With r²SCAN+U+rVV10, we obtain for monoclinic WICl₃ (No. 12) an electric field gradient (EFG) V_zz at tungsten nuclei of 31.9 ×10²¹ V/m², an asymmetry parameter of the electric field gradient at W of 0.64, an electric field gradient (EFG) V_zz at iodine nuclei of -54.6 ×10²¹ V/m², an asymmetry parameter of the electric field gradient at I of 0.30, a modulus of the iodine nuclear quadrupole coupling e²Qq/h of 908 MHz and a highest pure quadrupole resonance frequency of iodine of 268 MHz.
With B3LYP, we obtain for Sn12Ge11TeO48 (P2/m) an atomic volume of 11 Å^3/atom.